At the r²SCAN level, VTa₃C₂As₂ [P3m1] shows a mean Ta Bader volume of 12.3 Å³, a mean V Bader volume of 9.0 Å³, a mean C Bader volume of 11.7 Å³ and a mean As Bader volume of 19.8 Å³.
According to r²SCAN, TaZr₂Mg₃N₆ [C2/m] has an elastic constant C46 of 35.3 GPa.
At the linear response in r2SCAN level, TiGaAl2 [P4/mmm] (spin-orbit: if heavy) shows an EPC constant λ (r2SCAN, SOC-corrected where applicable) of 0.42.
At the the Boltzmann equation for a metal (on r2SCAN's electron-phonon coupling, with PBEsol's spin-orbit correction) level, Re₇B₃ [P6₃mc] shows a conduction-electron mean free path at 300 K calculated with r2SCAN plus any correction for spin-orbit interaction of 1.8 nm, a phonon-limited electrical resistivity at 300 K of 101.18 μΩ cm, a r2SCAN square-wire resistivity ρ (w = 8 nm, T = 300 K, any SOC correction included) of 116.5 μΩ cm, a τ_Drude (300 K, r2SCAN, SOC-corrected where applicable) of 6.0 fs, a resistivity along the most resistive direction divided by that along the least resistive (r²SCAN, any spin-orbit correction included) of 1.10 and a phonon-limited resistivity at 300 K along the most conductive direction (r2SCAN, with any spin-orbit correction) of 98.17 μΩ cm.